We ran r2SCAN on PbHf$_2$O$_6$ in P4$_2$/mnm, #136 and found that its volume is 13 Å³ per atom.
We ran r2SCAN on VMn$_4$H$_5$ in I4/m, #87 and found that its largest atomic moment is 2.70 μB, its magnetisation is 1.51 T and its size of the spin polarisation at Fermi level is 60 %.
When amorphous Ta-Si-O (cation ratio Ta:Si = 76:24) is calculated with r²SCAN+rVV10 (remark: a learned potential made the glass), the electronic dielectric constant is 3.68 and the static dielectric constant is 14.5.
We ran r²SCAN+U on MnP2O7 in P21 and found that its rms displacement at 298 K (O, a) is 0.093 Å, its rms displacement at 298 K (O, b) is 0.086 Å and its rms displacement at 298 K (O, c) is 0.097 Å.
When cubic Laves phase YRh$_2$(110) deposited on cubic La$_2$Hf$_2$O$_7$(110) is calculated with r²SCAN+rVV10 with HSE06 band edges (remark: this method failed a lab check: a barrier's change between two metals on one substrate), the electron barrier is 2.05 eV and the hole barrier is 3.85 eV.
We ran PBEsol on AgCuIn$_2$ in I4/mmm, #139 and found that its energy of formation is 0.1 eV per atom.
We ran r2SCAN on CuBeSi$_3$ in Pmm2, #25 (no spin) and found that its volume is 16 Å³ per atom.
When the (0001) facet of ferroelectric BaAl$_2$O$_4$ (outermost layer 3 Al, subsurface AlO$_3$, from the bulk band edges) is calculated with r2SCAN, the surface electron affinity is 1.8 eV.